Computed values

* CaF<sub>2</sub> (space group P4<sub>2</sub>/mnm): r²SCAN electron Frohlich coupling 4.33, electron polaron binding 238 meV, electron polaron mass 1.8 m_e, hole Frohlich coupling 12.2, mean longitudinal polar phonon 52 meV